Calculated properties

Task: estimate the GGA-PBEsol result for the Sr-La-Au compound SrLa₂Au (P4mm).
Answer: unit-cell volume 129.0 Å³ and number of formula units Z 1

Task: estimate the GGA-PBEsol result for NaKTl2Br4 (Cmmm).
Answer: unit-cell volume 532.3 Å³ and number of formula units Z 2

Q: What does PBE+D4 give for PbCl2-type calcium fluoride?
A: The cell volume is 154.7 Å³ and the number of formula units Z is 4.

Q: What does r2SCAN+rVV10 give for C₁₂H₁₁F₃N₆ (P1̄)?
A: The volume of the conventional unit cell is 662.4 Å³ and the number of atoms in the cell is 64.

Task: estimate the r²SCAN result for the Mg-Nb-Ir compound MgNb₂Ir₃ (P4/mmm).
Answer: volume of the unit cell (Z = 1) 93.82 Å³

Task: estimate the r2SCAN+U result for the strontium zinc cobalt oxide Sr₂ZnCoO₄ (Cmc2₁).
Answer: volume of the conventional unit cell 468.8 Å³ and number of atoms in the cell 32

Task: estimate the GGA-PBEsol result for tetragonal strontium titanium oxide.
Answer: unit cell volume (20 atoms) 236.1 Å³

Task: estimate the GGA-PBEsol result for strontium hexafluorozirconate (Fm3̄m).
Answer: cell volume (Z = 4) 687.3 Å³ and volume per atom 21.48 Å³